First-principles data

r²SCAN run on Cr4Fe [I4/m] finished: unit-cell volume = 112.8 Å³, number of formula units Z = 2
GFN1-xTB (tight binding) run on intermetallic W7Mo [No. 12] finished: cell volume V = 275.3 Å³, number of formula units Z = 2